Computed values

| Formula | Method | Remark | Valence offset (film less substrate) [eV] | Conduction offset (film less substrate) [eV] |
|---|---|---|---|---|
| AlAs(110)/KNbO₃(010) | r²SCAN+rVV10 with HSE06 band edges | - | 3.39 | 2.08 |
| Cmcm Ta3N5(110) on Pcca BiGaO3(001) | r²SCAN+rVV10 with HSE06 band edges | - | 0.69 | -0.02 |
| NiBr₂(0001)/Cs₂ZrCl₆(111) | r²SCAN+rVV10 with HSE06 band edges | - | 0.543 | -1.10 |
| CsAgO(110)/Ga₂AsP(100) [zincblende (110)] | r²SCAN+rVV10 with HSE06 band edges | - | -0.23 | 0.74 |
| P63/mmc WSe2(0001) on P2/c LuTaO4(010) | r²SCAN+rVV10 with HSE06 band edges | - | 3.64 | -0.65 |
| F-43m AlAs(110) on Pm-3m SrTiO3(110) | r²SCAN+rVV10 with HSE06 band edges | - | 3.17 | 1.81 |
| P21/c Ba3As14(010) on F-43m BN(110) | r²SCAN+rVV10 with HSE06 band edges | - | 2.03 | -2.01 |
| AgAlSe₂(110)/AgGaSe₂(110), lattice match 3 | HSE06 | this method missed its lab check | -0.30 | 0.62 |
| MgTe₂(100)/hexagonal CdS(112̄0) | r²SCAN+rVV10 with HSE06 band edges | - | 1.05 | 0.60 |
| CdSnP₂(110)/InGaAs₂(112) [zincblende (110)], lattice match 2 | HSE06 | not checked against measurements | -0.40 | 0.21 |
| CsPbCl₃(110)/SnO₂(100) | r²SCAN+rVV10 with HSE06 band edges | - | 2.81 | 1.51 |
| LaN(100)/monoclinic BiVO₄(010) | r²SCAN+rVV10 with HSE06 band edges | - | 2.47 | -0.0243 |